{"formula": "eulytine (Bi4Si3O12)", "xc": "r2SCAN shifted to the HSE06 gap + SOC", "direct optical absorption onset E_onset at 10 μm⁻¹ [eV]": 4.97, "linear absorption coefficient (direct transitions, 589 nm) [per μm]": 0.00, "ideal solar conversion efficiency of a 0.5 micron thick PV cell without phonon-assisted absorption [%]": 0.0}
{"formula": "C16H14N2O10", "sg": "P-1", "xc": "r2SCAN+rVV10 shifted to the HSE06 gap", "direct optical absorption onset E_onset at 10 μm⁻¹ [eV]": 3.64, "linear absorption coefficient (direct transitions, 589 nm) [per μm]": 0.00, "ideal solar conversion efficiency of a 0.5 micron thick PV cell without phonon-assisted absorption [%]": 2.4}
{"formula": "cubic C3H3LiMnO6", "sg": "P213", "xc": "r2SCAN+U+rVV10 shifted to the HSE06 gap", "direct optical absorption onset E_onset at 10 μm⁻¹ [eV]": 6.66, "linear absorption coefficient (direct transitions, 589 nm) [per μm]": 0.00, "ideal solar conversion efficiency of a 0.5 micron thick PV cell without phonon-assisted absorption [%]": 0.0}
{"formula": "cubic Fr2AgGaF6", "sg": "Fm-3m", "xc": "r2SCAN shifted to the HSE06 gap", "direct optical absorption onset E_onset at 10 μm⁻¹ [eV]": 7.71, "linear absorption coefficient (direct transitions, 589 nm) [per μm]": 0.00, "ideal solar conversion efficiency of a 0.5 micron thick PV cell without phonon-assisted absorption [%]": 0.0}